Task: estimate the r²SCAN result for Na3V5Se10 [P1].
Answer: cell volume V (18 atoms) 403.2 Å³

Q: What does r2SCAN+rVV10 give for ordered CsInBr$_{2.5}$Cl$_{0.5}$ [I4mm, No. 107]?
A: The unit cell volume is 724.4 Å³ and the number of atoms in the cell is 20.

Q: What does BLYP give for ordered LiMg$_{0.5}$Zn$_{0.5}$Sb [P$\bar{4}$m2, No. 115]?
A: The cell volume V is 147.5 Å³ and the number of atoms in the cell is 6.

Task: estimate the r²SCAN result for ThRu$_2$P$_2$ [Pnma, No. 62].
Answer: cell volume 328.6 Å³ and number of formula units Z 4

Task: estimate the r2SCAN+D3(BJ) result for delafossite AgAlO2 [R-3m].
Answer: volume of the conventional unit cell (hexagonal axes, Z = 3) 130.4 Å³ and volume per atom 10.87 Å³

Task: estimate the r2SCAN+U result for Cu$_2$Co$_3$O$_4$ [P1, No. 1].
Answer: cell volume V 889.9 Å³ and number of atoms in the cell 72

Q: What does r2SCAN+rVV10 give for KLiMnCl$_6$ [P312, No. 149]?
A: The unit-cell volume (9 atoms) is 227.5 Å³.

Task: estimate the r²SCAN result for Sn2SSe [P4/mmm].
Answer: unit cell volume 103.7 Å³ and number of formula units Z 1

Q: What does OFR2 give for Zr$_6$RuCd$_2$ [P$\bar{6}$2m, No. 189]?
A: The cell volume V is 190.4 Å³, the number of atoms in the cell is 9 and the volume per atom is 21.16 Å³.

Q: What does r²SCAN give for Nb$_2$VCr [C2, No. 5]?
A: The cell volume is 121.9 Å³ and the number of atoms in the cell is 8.

Q: What does HSE06 give for Ba$_2$CoAl [R3m, No. 160]?
A: The unit cell volume (hexagonal axes, 12 atoms) is 430.7 Å³.

Q: What does PBE give for ZnSnSi$_2$O$_7$ [C2, No. 5]?
A: The volume of the conventional unit cell is 257.3 Å³ and the number of formula units Z is 2.

Task: estimate the PET-OMat-S (machine-learned potential) result for Ag$_2$Mn$_3$VO$_8$ [R$\bar{3}$m, No. 166].
Answer: unit-cell volume (hexagonal axes) 513.1 Å³ and number of atoms in the cell 42

Q: What does r²SCAN give for TmCuTe$_2$ [P2/m, No. 10]?
A: The unit cell volume (8 atoms) is 218.8 Å³.

Q: What does r2SCAN+U give for CsTlFeCrVO$_5$(PO$_4$) [C2/m, No. 12]?
A: The unit-cell volume is 926.4 Å³ and the number of atoms in the cell is 60.

Task: estimate the r2SCAN+D3(BJ) result for Ga4Se3S [Cm].
Answer: unit cell volume 379.4 Å³ and number of formula units Z 2

Task: estimate the HSE06 result for MgS [F-43m].
Answer: cell volume V 181.6 Å³ and number of formula units Z 4

Task: estimate the PET-OMat-S (machine-learned potential) result for La$_2$NiAg [R3m, No. 160].
Answer: unit cell volume (hexagonal axes, Z = 3) 336.5 Å³

Q: What does PET-OMAD-S (machine-learned potential) give for scheelite CaWO$_4$?
A: The unit cell volume (24 atoms) is 307.3 Å³.

Q: What does r²SCAN give for WRuAg$_2$ [I$\bar{4}$m2, No. 119]?
A: The unit cell volume (Z = 2) is 123.8 Å³.

Q: What does HSE06 give for Na3BiS4 [I-43m]?
A: The volume of the unit cell is 381.2 Å³ and the number of formula units Z is 2.

Task: estimate the r²SCAN result for Cu$_2$InBi [Pmm2, No. 25].
Answer: volume of the conventional unit cell (4 atoms) 80.40 Å³

Q: What does PBE give for BiRuO$_3$ [R3c, No. 161]?
A: The cell volume V (hexagonal axes, Z = 6) is 370.5 Å³ and the volume per atom is 12.35 Å³.

Task: estimate the HSE06 result for Na$_2$ZnSnSe$_4$ [Fmm2, No. 42].
Answer: volume of the unit cell 2326 Å³ and number of atoms in the cell 96